TiAl2 (P6/mmm) | HSE06 | cell volume V 47.48 Å³ | number of atoms in the cell 3
HfNb3S6 (R-3) | LAK | cell volume V (hexagonal axes, 60 atoms) 1347 Å³ | volume per atom 22.46 Å³
ordered LiAl0.75Ga0.25O2 (C2) | MACE-MPA-0 (machine-learned potential) | cell volume V 356.2 Å³ | number of atoms in the cell 32
TiPtS4 (P-3m1) | rev-vdW-DF2 | cell volume V (Z = 1) 113.5 Å³
pyrite-type rhodium ditelluride | r2SCAN+rVV10 | cell volume V 270.8 Å³ | number of formula units Z 4
Mg2Rh5Si2Sb (P4/mbm) | r2SCAN | cell volume V 306.0 Å³ | number of formula units Z 2
L21 Ni2NbGa | MS2 | cell volume V 207.4 Å³ | number of formula units Z 4 | volume per atom 12.96 Å³
Hg4Se3Te (R-3m) | HSE06 | cell volume V (hexagonal axes, 24 atoms) 590.3 Å³
CuAgSb2S4 (Pmn2_1) | PET-MAD-S 1.6 (machine-learned potential) | cell volume V (Z = 2) 358.8 Å³
MnPt3Al2 (Imma) | r2SCAN | cell volume V 346.8 Å³ | number of atoms in the cell 24
ErAgS2 (I4_1md) | r2SCAN+rVV10 | cell volume V 337.8 Å³ | number of formula units Z 4 | volume per atom 21.11 Å³
MnGaSe2Br (P2/m) | PET-OMat-S (machine-learned potential) (remark: not the ground state) | cell volume V (5 atoms) 127.8 Å³
BaPtN (P4_2/mmc) | r2SCAN | cell volume V (Z = 2) 126.0 Å³
C27H27NO4 (P1) | r2SCAN+rVV10 | cell volume V 510.4 Å³ | number of atoms in the cell 59
B2 CoFe | r2SCAN+rVV10 | cell volume V 22.59 Å³ | number of formula units Z 1
gallium(II) bromide (GaBr2) (C2/m) | r2SCAN+rVV10 | cell volume V (12 atoms) 376.5 Å³